When YInS2 (space group R-3m, No. 166) is calculated with r2SCAN, the magnetic moment is 0.00 μB/formula unit.

We ran rev-vdW-DF2 on alpha-SnS (space group Pnma, No. 62) and found that its magnetic moment is 0.00 μB/formula unit.

We ran r2SCAN on YSc2N3 (space group P-3m1, No. 164) and found that its magnetic moment is 0.00 μB/formula unit.

When Co2AgCu3Al2 (space group R3m, No. 160) is calculated with optB88-vdW (remark: another spin order may be lower), the magnetic moment is 1.08 μB/formula unit.

When CdZnBr4 (space group I4_1cd, No. 110) is calculated with r²SCAN+rVV10, the magnetic moment is 0.00 μB/formula unit.

We ran PBE on V4OsSb2 (space group I4/mcm, No. 140) and found that its magnetic moment is 0.00 μB/formula unit.

We ran r2SCAN on NbCr2GaC2 (space group P6_3/mmc, No. 194) and found that its magnetic moment is 3.95 μB/formula unit.

When Li3Nb3MoRu4Ge4 (space group Cm, No. 8) is calculated with HSE06, the magnetic moment is 0.00 μB/formula unit.

We ran PBE on CoAuIn2 (space group Cmmm, No. 65) (remark: doubtful; another spin order may be lower) and found that its magnetic moment is 1.0 μB/formula unit.

We ran r²SCAN+U on ZnCoPdO4 (space group Imma) and found that its magnetic moment is 0.00 μB/formula unit.

When RbSc4Se5 (space group R3m) is calculated with r²SCAN+rVV10, the magnetic moment is 0.00 μB/formula unit.

When L10 FePt (space group P4/mmm) is calculated with PBEsol, the magnetic moment is 3.21 μB/formula unit.

When PdPtCu (space group R3m) is calculated with r2SCAN, the magnetic moment is 0.00 μB/formula unit.

When Pb2(C2O4)Cl2 (space group C2/m) is calculated with r2SCAN, the magnetic moment is 0.00 μB/formula unit.

When CaMg6Zr (space group P4/mmm, No. 123) is calculated with r2SCAN, the magnetic moment is 0.00 μB/formula unit.

We ran r2SCAN on YTa2Co9 (space group R-3m) and found that its magnetic moment is 13.85 μB/formula unit.

When Sc3AlN2 (space group P6_3/mmc, No. 194) is calculated with r2SCAN, the magnetic moment is 0.00 μB/formula unit.

We ran PBE on MnPtSb (space group F-43m) and found that its magnetic moment is 4.01 μB/formula unit.

We ran r2SCAN on Hf3Mo3Ge2As (space group P-6, No. 174) (remark: the magnetic order is undecided) and found that its magnetic moment is 1.07 μB/formula unit.

We ran rev-vdW-DF2 on TaCo2 (space group Fd-3m, No. 227) and found that its magnetic moment is 0.36 μB/formula unit.

We ran r2SCAN on Ni3Be2Si2 (space group R3m, No. 160) and found that its magnetic moment is 0.00 μB/formula unit.

When TaW2N5 (space group I4mm, No. 107) is calculated with r2SCAN, the magnetic moment is 0.00 μB/formula unit.

When MoGa6Al7Sb6As7O (space group P1, No. 1) is calculated with r²SCANh, the magnetic moment is 4.00 μB/formula unit.

We ran r2SCAN on BaNi2Al (space group Cmme, No. 67) (remark: the magnetic order is undecided) and found that its magnetic moment is 0.0 μB/formula unit.